We ran GGA-PBE on tetragonal lithium platinum indium fluoride (LiPt2InF8) (#97) and found that its conventional cell volume (24 atoms) is 309.6 Å³.
We ran GGA-PBEsol on FeGa3 (P42/mnm) and found that its volume of the conventional unit cell is 249.3 Å³ and its number of atoms in the cell is 16.
When rhombohedral Zn3TeO6 (#148) is calculated with r²SCAN, the cell volume V (hexagonal axes, 60 atoms) is 672.6 Å³.
When hunchunite (Au2Pb) is calculated with GGA-PBE, the unit-cell volume is 532.9 Å³, the number of atoms in the cell is 24 and the volume per atom is 22.20 Å³.